Simulation summary

formula	space group	theory	result
Mg$_{2}$Sr$_{3}$BaSb$_{3}$As	Cm	DFT-r2SCAN	conventional cell volume 684.0 Å³; number of formula units Z 2
AlInTe$_{2}$	C2/m	PET-OMAD-S (machine-learned potential)	unit-cell volume 567.1 Å³; number of formula units Z 4
Ga$_{7}$N$_{2}$P$_{3}$As$_{2}$	Imm2	PW91	unit cell volume 532.2 Å³; number of atoms in the cell 28
Ru$_{3}$Mo$_{2}$V$_{4}$	P$\bar{3}$m1	DFT-r2SCAN	cell volume V 124.2 Å³; number of formula units Z 1
SnAg$_{2}$As$_{2}$	P$\bar{3}$m1	SevenNet-0 (machine-learned potential)	unit cell volume (5 atoms) 112.8 Å³; volume per atom 22.55 Å³
TaIrCo4	F-43m	MACE-MPA-0 (machine-learned potential)	cell volume V 298.9 Å³; number of formula units Z 4
GaRhHf	Pnma	SevenNet-l3i5 (machine-learned potential)	cell volume V (Z = 4) 202.9 Å³
V$_{2}$Ti$_{2}$SiC$_{2}$	C2/m	DFT-PBEsol	unit-cell volume (Z = 2) 182.3 Å³
CaZn	Cmcm	DFT-r2SCAN	cell volume 209.1 Å³; number of formula units Z 4; volume per atom 26.14 Å³
HfAg$_{3}$NaS$_{4}$	P$\bar{4}$2m	DFT-r2SCAN	volume of the conventional unit cell 223.8 Å³; number of formula units Z 1; volume per atom 24.87 Å³
XeF$_{2}$ (xenon(II) fluoride)	I4/mmm	MACE-MPA-0+D3(BJ) (machine-learned potential)	cell volume 130.2 Å³; number of atoms in the cell 6
Sr$_{8}$TeSe$_{3}$H$_{8}$	C2/m	DFT-r2SCAN	unit-cell volume 837.8 Å³; number of formula units Z 2